optB86b-vdW gives ordered GeBr0.5Cl1.5 (space group P3m1) a cell volume (12 atoms) of 323.5 Å³.

PBEsol predicts that SrBaHfVO6 (space group F-43m) has a conventional cell volume (40 atoms) of 508.7 Å³.

PBE gives half-Heusler zirconium nickel tin (space group F-43m) a cell volume of 232.5 Å³ and a number of formula units Z of 4.

r²SCAN gives V3C4 (space group Immm) a conventional cell volume of 112.1 Å³ and a number of atoms in the cell of 14.